Computed values

r²SCAN predicts that Fe15Ir (Pm-3m) has a mean net atomic charge of Fe from Bader analysis of 0.08 e and a mean net atomic charge of Ir from Bader analysis of -1.24 e.
r²SCAN predicts that Al2CaY3 (Pmma, No. 51) has a mean net atomic charge of Ca from Bader analysis of 1.18 e, a mean net atomic charge of Y from Bader analysis of 1.21 e and a mean net atomic charge of Al from Bader analysis of -2.40 e.
r²SCAN gives AuIrS2 (P2/c, No. 13) a mean net atomic charge of Au from Bader analysis of 0.17 e, a mean net atomic charge of Ir from Bader analysis of 0.61 e and a mean net atomic charge of S from Bader analysis of -0.39 e.
r²SCAN gives Ag3Ca2Mg (P6_3/mmc, No. 194) a mean net atomic charge of Ca from Bader analysis of 1.32 e, a mean net atomic charge of Mg from Bader analysis of 1.19 e and a mean net atomic charge of Ag from Bader analysis of -1.28 e.